monoclinic Sr2GeAsP (P21/m)
functional: r2SCAN+rVV10
volume of the conventional unit cell (Z = 2): 269.7 Å³
volume per atom: 26.97 Å³

InAlN2 (Cm)
functional: MACE-MPA-0+D3(BJ) (machine-learned potential)
volume of the unit cell (16 atoms): 204.4 Å³

Ruddlesden-Popper distrontium titanate
functional: GGA-PBEsol
conventional cell volume (14 atoms): 188.1 Å³

2H-WSe2 (P63/mmc)
functional: r2SCAN+D4
cell volume (Z = 2): 124.9 Å³